Calculated properties

Crystal & Space group & Case & Functional & Remark & Result & experiment \\
\hline
Sr2BeSi2O7 & C2/c & - & r²SCAN & - & calculated E$_{gap}$ 5.3 eV & - \\
Ti3W & Fm-3m & - & r²SCAN & - & Ti-3d N(E$_F$) per eV per Ti atom 1.21; W-5d N(E$_F$) per eV per W atom 0.88 & - \\
half-Heusler lithium zinc antimonide & - & - & LDA & - & wavenumber of the lowest-lying optical phonon at the Brillouin zone centre (negative if imaginary) 159.5 1/cm & - \\
Sr5N2S2 & C2/m & - & r2SCAN+rVV10 & - & average volume per atom 25 Å³/atom & - \\
CdAlPd$_2$ & #225 & - & r²SCAN & - & density 9.360 g/cc; mean distance to the closest neighbouring atom 2.728 Å; unit-cell parameter a 6.299 Å; average distance from Al to its 8 nearest neighbors 2.728 Å & - \\
iron dibromide (FeBr$_2$) & #164 & - & r2SCANh & - & formation energy per atom -0.9 eV per atom & formation enthalpy -251 kJ/mol (298 K) \\
NaScPb2O6 & R3 & +1% biaxial strain in the (10-10) plane & GGA-PBEsol & doubtful & static dielectric constant κ 17 & - \\
Ba6Au3SbAs2 & Immm & - & GGA-PBEsol & - & incompressibility 39 GPa & - \\
bixbyite yttrium sesquioxide & - & platinum interstitial defect & r2SCAN with HSE06 band edges & further charges may be stable & (2-/3-) triple acceptor level above the valence band 5.62 eV; (2-/3-) triple acceptor level below the conduction band 0.03 eV & - \\
Te$_2$SO$_7$ & #31 & terbium atom occupying a tellurium lattice site, in the growth that favours it most & r2SCAN+rVV10 with HSE06 band edges & The perfect crystal gains by a distortion that a defect or a carrier set off in another calculation, so it is probably unstable at 0 K, and these numbers are for the undistorted form & ΔE$_f$(q = +1) with the Fermi energy at the VBM 0.58 eV; ΔE$_f$(q = -1) with the Fermi energy at the VBM 2.43 eV & - \\
zirconium trisulphide (ZrS$_3$) & #11 & two-dimensional structure, 1 layer & PET-OMat-S+D3(BJ) (machine-learned potential) & - & energy of cleavage 0.4 J/m^2 & - \\
ScRh$_2$Ni & #123 & - & r²SCAN & - & resistivity ρ at 300 K 16 micro-ohm cm & - \\
ordered Cd$_{0.75}$Zn$_{0.25}$Te & #215 & tellurium 3d core state, reference: NiTe2, in space group 164 & r²SCAN & - & core-level-to-VBM binding energy difference 572.08 eV; XPS binding energy shift -0.54 eV; initial-state term of the binding energy shift ΔE$_B$ -1.47 eV; screening contribution to ΔE$_B$ 0.93 eV & - \\
Bi$_2$FeAlO$_6$ & #146 & - & r2SCAN+U and HSE06 & signs depend on the cell's orientation & piezoelectric coefficient d$_{11}$ 11.4 pC/N; piezoelectric coefficient d$_{14}$ 1.0 pC/N; piezoelectric coefficient d$_{15}$ 157 pC/N; piezoelectric coefficient d$_{22}$ 42.2 pC/N; piezoelectric coefficient d$_{31}$ 5.1 pC/N; piezoelectric coefficient d$_{33}$ 18.3 pC/N & - \\
Tl$_2$BaSe$_2$ & #166 & - & HSE06+D3 & - & calculated smallest direct gap 2.06 eV; calculated band gap with SOC 1.75 eV; density 7.28 g/cc; energy above the lowest-energy combination of other phases 11 meV atom⁻¹ & - \\
InGaAl2N4 & C2/m & - & HSE & - & average volume per atom 10 Å³/atom & - \\
Ca$_5$Pd$_2$Sb & #140 & - & r²SCAN & - & elastic constant C$_{11}$ 69.3 GPa; elastic constant C$_{12}$ 29.7 GPa; elastic constant C$_{13}$ 30.5 GPa; elastic constant C$_{33}$ 46.6 GPa; elastic constant C$_{44}$ 24.3 GPa; elastic constant C$_{66}$ 21.3 GPa & - \\
ordered Ba$_{0.5}$Sr$_{0.5}$AgTeF & #99 & nickel atom occupying a silver lattice site & HSE & - & (+/0) donor level above the valence band 0.41 eV; (+/0) donor level below the conduction band 1.88 eV; (0/-) acceptor level above the valence band 2.21 eV; (0/-) acceptor level below the conduction band 0.07 eV & - \\
Na2Ca3B5O8(SO4)2(OH)2Cl & C2/c & - & r²SCAN & - & calculated E$_{gap}$ 6.4 eV & - \\
La$_4$N$_2$SeS$_2$ & #12 & - & r2SCAN+rVV10 and r2SCAN & - & Frohlich coupling strength for holes 1.99; polaron binding energy for holes 83 meV; effective mass of the hole polaron 1.3 mₑ; mean longitudinal optical phonon energy 40 meV & - \\
Cd4SSe2Te & P-4m2 & at 4 GPa & WC & - & average volume per atom 27 Å³/atom & - \\
Co$_9$FeO$_{20}$ & #2 & - & r2SCAN+U+rVV10 & - & incompressibility 78 GPa & - \\
MgPd$_4$Te & #38 & - & r²SCAN & - & ε$_2$^inter(3 eV) 9.2; ε$_2$^inter(5 eV) 5.7 & - \\
β-gallium sesquioxide & #12 & holes & HSE06+SOC & - & maximum power factor per unit relaxation time (PF/τ) at 300 K 23 ×10¹⁰ W/(m K² s); maximum power factor per unit relaxation time (PF/τ) at 600 K 32 ×10¹⁰ W/(m K² s); maximum power factor per unit relaxation time (PF/τ) at 900 K 36 ×10¹⁰ W/(m K² s) & - \\